First-principles data

Co$_2$Ta$_9$Se$_6$ [P$\bar{6}$2m, #189]
functional: DFT (r2SCAN)
remark: metallic, and in good metals electrons carry most of the heat
bulk/shear modulus ratio: 2.08
longitudinal elastic wave velocity (v$_l$): 4.11 km s⁻¹
shear wave velocity: 2.22 km s⁻¹
average acoustic velocity: 2.48 km s⁻¹
θ$_D$: 277 K
minimum phonon thermal conductivity: 0.67 W m⁻¹ K⁻¹

LaTaB$_4$ [P6/mmm, #191]
functional: DFT (r2SCAN)
remark: metallic, and in good metals electrons carry most of the heat
bulk/shear modulus ratio: 1.00
longitudinal elastic wave velocity (v$_l$): 7.27 km s⁻¹
shear wave velocity: 4.75 km s⁻¹
average acoustic velocity: 5.21 km s⁻¹
θ$_D$: 694 K
minimum phonon thermal conductivity: 1.9 W m⁻¹ K⁻¹

Ca$_4$Ni$_3$CoSi$_8$O$_{24}$ [P2, #3]
functional: r2SCAN+U
bulk/shear modulus ratio: 1.82
longitudinal elastic wave velocity (v$_l$): 7.52 km s⁻¹
shear wave velocity: 4.23 km s⁻¹
average acoustic velocity: 4.71 km s⁻¹
θ$_D$: 631 K
minimum phonon thermal conductivity: 1.8 W m⁻¹ K⁻¹

LaCo8P5 [Pmmn]
functional: DFT (r2SCAN)
remark: metallic, and in good metals electrons carry most of the heat
bulk/shear modulus ratio: 1.80
longitudinal elastic wave velocity (v$_l$): 6.56 km s⁻¹
shear wave velocity: 3.71 km s⁻¹
average acoustic velocity: 4.12 km s⁻¹
θ$_D$: 532 K
minimum phonon thermal conductivity: 1.5 W m⁻¹ K⁻¹

Ti$_4$Nb$_4$Zn [I4/mmm, #139]
functional: DFT (r2SCAN)
remark: metallic, and in good metals electrons carry most of the heat
bulk/shear modulus ratio: 3.17
longitudinal elastic wave velocity (v$_l$): 5.39 km s⁻¹
shear wave velocity: 2.54 km s⁻¹
average acoustic velocity: 2.86 km s⁻¹
θ$_D$: 331 K
minimum phonon thermal conductivity: 0.88 W m⁻¹ K⁻¹

Sr$_2$Pd$_6$AlAs [R$\bar{3}$m, #166]
functional: DFT (r2SCAN)
remark: metallic, and in good metals electrons carry most of the heat
bulk/shear modulus ratio: 4.42
longitudinal elastic wave velocity (v$_l$): 4.02 km s⁻¹
shear wave velocity: 1.68 km s⁻¹
average acoustic velocity: 1.90 km s⁻¹
θ$_D$: 204 K
minimum phonon thermal conductivity: 0.54 W m⁻¹ K⁻¹

SrGeV$_2$O$_8$ [C2/m, #12]
functional: DFT (r2SCAN)
bulk/shear modulus ratio: 1.64
longitudinal elastic wave velocity (v$_l$): 5.55 km s⁻¹
shear wave velocity: 3.22 km s⁻¹
average acoustic velocity: 3.57 km s⁻¹
θ$_D$: 444 K
minimum phonon thermal conductivity: 1.2 W m⁻¹ K⁻¹

CaPd$_4$Al$_3$ [R$\bar{3}$m, #166]
functional: DFT (r2SCAN)
remark: metallic, and in good metals electrons carry most of the heat
bulk/shear modulus ratio: 2.09
longitudinal elastic wave velocity (v$_l$): 4.60 km s⁻¹
shear wave velocity: 2.48 km s⁻¹
average acoustic velocity: 2.77 km s⁻¹
θ$_D$: 322 K
minimum phonon thermal conductivity: 0.81 W m⁻¹ K⁻¹

ordered Mg$_{0.5}$Zn$_{0.5}$Se [I$\bar{4}$2d, #122]
functional: r2SCAN+rVV10
bulk/shear modulus ratio: 2.67
longitudinal elastic wave velocity (v$_l$): 4.55 km s⁻¹
shear wave velocity: 2.27 km s⁻¹
average acoustic velocity: 2.55 km s⁻¹
θ$_D$: 262 K
minimum phonon thermal conductivity: 0.60 W m⁻¹ K⁻¹

YNi$_3$Ga$_4$ [P4/mmm, #123]
functional: DFT (r2SCAN)
remark: metallic, and in good metals electrons carry most of the heat
bulk/shear modulus ratio: 3.12
longitudinal elastic wave velocity (v$_l$): 4.88 km s⁻¹
shear wave velocity: 2.31 km s⁻¹
average acoustic velocity: 2.60 km s⁻¹
θ$_D$: 310 K
minimum phonon thermal conductivity: 0.85 W m⁻¹ K⁻¹

Ba$_4$Te$_3$ [R$\bar{3}$m, #166]
functional: r2SCAN+rVV10
remark: metallic, and in good metals electrons carry most of the heat
bulk/shear modulus ratio: 2.44
longitudinal elastic wave velocity (v$_l$): 2.78 km s⁻¹
shear wave velocity: 1.43 km s⁻¹
average acoustic velocity: 1.60 km s⁻¹
θ$_D$: 131 K
minimum phonon thermal conductivity: 0.24 W m⁻¹ K⁻¹

La$_2$ScAl [P2$_1$/m, #11]
functional: DFT (r2SCAN)
remark: metallic, and in good metals electrons carry most of the heat
bulk/shear modulus ratio: 1.83
longitudinal elastic wave velocity (v$_l$): 3.76 km s⁻¹
shear wave velocity: 2.11 km s⁻¹
average acoustic velocity: 2.35 km s⁻¹
θ$_D$: 229 K
minimum phonon thermal conductivity: 0.48 W m⁻¹ K⁻¹